First-principles data

rutile osmium dioxide by r²SCAN => permittivity at 633 nm (ε1) -8.3, permittivity at 633 nm (ε2) 4.0
Ni3Cd in Pmm2, on the lattice of Ni3Ag by GGA-PBEsol => density of states within about 0.2 eV of the Fermi level 1.298 states/eV per atom, mean Fermi velocity 2.000 10⁵ m/s, spin polarisation near the Fermi level -46.66 %, largest spin moment on one atom 0.328 μB
SrCa(CO3)2 in C2/c by r²SCAN => bulk over shear modulus 2.52, longitudinal sound speed 5.81 km/s, transverse sound speed 2.96 km/s, mean sound speed 3.32 km/s, Debye temperature 425 K, minimum lattice thermal conductivity 1.2 W/(m K)
RbTlIn2Se4 in I422, temperature: 600, bands: hse06, carriers: electrons, doping: 19 by phonons at Γ and the response to a field (r2SCAN+rVV10) => static permittivity, as AMSET was given it 21.0, polar phonon's effective energy 10 meV
lanthanum metaphosphate in Cc by r²SCAN => distance to the next valence band 0.00 eV
CsBaHgSb in F-43m by GGA-PBEsol => formation energy -0.60 eV/atom
Li4BaPd2 in P42/mnm by r²SCAN => formation energy -0.32 eV/atom
Tl2Mg3Br8 in C2/m by r2SCAN shifted to the HSE06 gap + SOC => onset of direct absorption at 1 per μm 4.20 eV, calculated onset above band gap 0.01 eV, onset of direct absorption at 10 per μm 4.48 eV, direct absorption at 589 nm 0.00 per μm, efficiency of an ideal solar cell 0.5 μm thick by direct absorption 0.0 %
IrNi4 in I4/m, (1 0 1) surface, 9.0 Å film by DFT-LDA (remark: doubtful) => work function 4.90 eV
Na2Fe(HPO3)2 in Pnma by r2SCAN+U => mean spins with what they induce (Fe) 4 μB
TaWS4 in Cmm2 by r2SCAN+rVV10 => resistivity times mean free path along worst axis 341 ×10⁻¹⁶ Ω m²
I4/mcm Ni2B(211) on P4/nmm HfSiS(001) by r2SCAN+rVV10 => work of separation 1.51 J/m², shortest distance across 2.14 Å, contact potential 0.569 eV
ScIn3S6 in P21/m by r²SCAN => mean Bader charge (Sc) 1.87 e, mean Bader charge (In) 1.45 e, mean Bader charge (S) -1.03 e
alpha-tin(II) selenide in Pnma by rev-vdW-DF2 => net magnetic moment 0.00 μB/atom
KGeF3 in P21/m by r2SCAN+rVV10 => layer thickness between outermost nuclei 5.15 Å, layer spacing in the crystal 6.99 Å, shortest contact between layers 3.45 Å
GeSe2 in Ibam, electrons by r2SCAN + SOC => Seebeck coefficient at 600 K (doping 1e+18 per cm³) -492 μV/K, Seebeck coefficient at 600 K (doping 1e+19 per cm³) -296 μV/K, Seebeck coefficient at 600 K (doping 1e+20 per cm³) -124 μV/K
Ta3WMo2 in Cmmm, (1 0 0) surface, 6.9 Å film by GGA-PBEsol (remark: doubtful) => density of states within about 0.2 eV of the Fermi level 1.125 states/eV per atom
TaRhZn in P63/mmc by r²SCAN => electrons per atom (filled shells, Ta 5d) 4.2, band centre from the Fermi level (filled shells, Ta 5d) -2.47 eV, electrons per atom (filled shells, Rh 4d) 8.5, band centre from the Fermi level (filled shells, Rh 4d) -2.69 eV, electrons per atom (filled shells, Zn 3d) 9.9, band centre from the Fermi level (filled shells, Zn 3d) -7.24 eV
Ag2As2Se5 in C2/m by HSE => calculated band gap 0.00 eV
yttrium(III) hydroxide in R-3 by r2SCAN + SOC => r2SCAN gap with the coupling 5.52 eV
HfCoAl4 in Pmma by r²SCAN => nearest neighbours (Co–Al) 2.28 Å, nearest neighbours (Hf–Co) 2.67 Å
Ga2TeS4 in C2/m by r2SCAN+D3(BJ) => mean electron effective mass 0.40 m_e
Cs2NaMo3F12 in R-3m by r2SCAN+U => electron density of states mass 1.1 m_e, effective density of conduction states at 300 K 2.7e+19 per cm³, distance to the next conduction band of its spin 0.05 eV, distance to the conduction bottom of the other spin 0.00 eV, hole mass 7.0 m_e, hole density of states mass 9.2 m_e
Ag2SiSe3 in P21/c, point defect Se_Si by HSE (remark: further charges may be stable) => transition level above valence band (0/-1) 1.02 eV, transition level below conduction band (0/-1) 0.66 eV, transition level above valence band (-1/-2) 1.05 eV, transition level below conduction band (-1/-2) 0.63 eV